Simulation summary

According to HSE06, interstitial Fe in amorphous Ta2O5 (remark: this method failed its lab check; a learned potential made the glass; the carrier often lies away from the defect) has a SD of the (+4/+3) level above EV over sites of 0.26 eV. At the HSE06 level, Cu_Al in amorphous Al25Si12.5O62.5 (remark: this method failed its lab check; a learned potential made the glass; HSE06 spreads holes too much in silica; the carrier often lies away from the defect) shows a SD of the (+1/0) level above EV over sites of 0.15 eV.